Simulation summary

| crystal | symmetry | system | theory | remark | result |
|---|---|---|---|---|---|
| ilmenite-type zinc metagermanate | - | Re_{Zn}, 1 in 8 | PBE0-1/3 | - | calculated gap between the highest occupied and lowest unoccupied levels 1.748 eV; net spin magnetisation per cell 1 μ_B; largest local magnetic moment (spin contribution) 0.636 μ_B |
| Cd3Zn3SSe5 | P3m1, no. 156 | neutral Vac_{Se} (site 2 of 5), 36-atom cell | GW (G₀W₀@r2SCAN) | - | calculated gap between the highest occupied and lowest unoccupied levels 1.726 eV |
| Mn6Al17CdSi2 | Cm, no. 8 | - | DFT-PBEsol | - | calculated gap between the highest occupied and lowest unoccupied levels 0.000 eV |
| ordered GaP0.125As0.75Sb0.125 | Cm, no. 8 | - | DFT-PBEsol | - | calculated gap between the highest occupied and lowest unoccupied levels 0.091 eV |
| In5Ga2P3As4 | Cm | neutral As vacancy (site 2 of 4), 42-atom cell | r2SCANh | doubtful | calculated gap between the highest occupied and lowest unoccupied levels 0.000 eV; net spin magnetisation per cell 0.500 μ_B; largest local magnetic moment (spin contribution) 0.074 μ_B |
| Ga7P3AsSb3 | Cm | neutral O interstitial, 42-atom cell | DFT-HSE06 | - | calculated gap between the highest occupied and lowest unoccupied levels 0.047 eV |
| SnGe3 | P-6m2 | Ga substituting for Ge (site 4 of 6), 1 in 36 | optB86b-vdW | - | calculated gap between the highest occupied and lowest unoccupied levels 0.000 eV |
| GeS2 (germanium(IV) sulfide) | I-42d, no. 122 | Ir_{Ge}, 10% Ir | DFT-PBEsol | - | calculated gap between the highest occupied and lowest unoccupied levels 0.000 eV |